Calculated properties

* Y₂Zn₃Al (#69): DFT-r2SCAN worst-axis resistivity scaling figure of merit ρ0 × λ 17.9 ×10⁻¹⁶ Ω m²
* Zr₄MoAu₃ (#123): DFT-r2SCAN worst-axis resistivity scaling figure of merit ρ0 × λ 19.5 ×10⁻¹⁶ Ω m²
* YPtAu2 (Cmcm): DFT-r2SCAN worst-axis resistivity scaling figure of merit ρ0 × λ 37.4 ×10⁻¹⁶ Ω m²
* NbO₂ (#5): DFT-r2SCAN worst-axis resistivity scaling figure of merit ρ0 × λ 396 ×10⁻¹⁶ Ω m²
* Sr₃Ag₉Zn₂ (#71): DFT-r2SCAN worst-axis resistivity scaling figure of merit ρ0 × λ 23.0 ×10⁻¹⁶ Ω m²
* Sc2MgRu (P4/mmm): DFT-r2SCAN worst-axis resistivity scaling figure of merit ρ0 × λ 28.5 ×10⁻¹⁶ Ω m²
* PdAl₃ (#11): DFT-r2SCAN worst-axis resistivity scaling figure of merit ρ0 × λ 20.0 ×10⁻¹⁶ Ω m²
* TiMo₈ (#139): DFT-r2SCAN worst-axis resistivity scaling figure of merit ρ0 × λ 10.5 ×10⁻¹⁶ Ω m²
* Sr2IrZn7 (P-4m2): DFT-r2SCAN worst-axis resistivity scaling figure of merit ρ0 × λ 33.1 ×10⁻¹⁶ Ω m²
* Y₂PdGe₃ (#69): DFT-r2SCAN worst-axis resistivity scaling figure of merit ρ0 × λ 28.4 ×10⁻¹⁶ Ω m²
* Pd₂HfSb (#123): DFT-r2SCAN worst-axis resistivity scaling figure of merit ρ0 × λ 41.0 ×10⁻¹⁶ Ω m²
* Sr4AlGe3 (Pmm2): DFT-r2SCAN worst-axis resistivity scaling figure of merit ρ0 × λ 729 ×10⁻¹⁶ Ω m²
* Y₄Co₄Al (#12): DFT-r2SCAN worst-axis resistivity scaling figure of merit ρ0 × λ 38.6 ×10⁻¹⁶ Ω m²
* Mg2Ru2Ge (P4/mbm): DFT-r2SCAN worst-axis resistivity scaling figure of merit ρ0 × λ 21.9 ×10⁻¹⁶ Ω m², current spin polarisation P -15 %
* NiPd₃Pt₄ (#12): DFT-r2SCAN worst-axis resistivity scaling figure of merit ρ0 × λ 9.68 ×10⁻¹⁶ Ω m², current spin polarisation P 19 %
* MgNiRh2 (P4/mmm): DFT-r2SCAN worst-axis resistivity scaling figure of merit ρ0 × λ 11.0 ×10⁻¹⁶ Ω m²
* V₅Mo (#164): DFT-r2SCAN worst-axis resistivity scaling figure of merit ρ0 × λ 9.09 ×10⁻¹⁶ Ω m²
* Pd₈PtAs₂ (#12): DFT-r2SCAN worst-axis resistivity scaling figure of merit ρ0 × λ 18.7 ×10⁻¹⁶ Ω m²
* PdUSe₃ (#62): DFT-r2SCAN worst-axis resistivity scaling figure of merit ρ0 × λ 956 ×10⁻¹⁶ Ω m², current spin polarisation P 22 %
* Co6Ge2B (Amm2): DFT-r2SCAN worst-axis resistivity scaling figure of merit ρ0 × λ 74.3 ×10⁻¹⁶ Ω m²
* FeRu₂Al₃ (#123): DFT-r2SCAN worst-axis resistivity scaling figure of merit ρ0 × λ 22.5 ×10⁻¹⁶ Ω m²
* TaPt12Sn3 (P4/mmm): DFT-r2SCAN worst-axis resistivity scaling figure of merit ρ0 × λ 77.2 ×10⁻¹⁶ Ω m²
* HfZr2Ni2AuZn3 (Amm2): DFT-r2SCAN worst-axis resistivity scaling figure of merit ρ0 × λ 31.2 ×10⁻¹⁶ Ω m²
* La₄In₃Ge (#25): DFT-r2SCAN worst-axis resistivity scaling figure of merit ρ0 × λ 478 ×10⁻¹⁶ Ω m²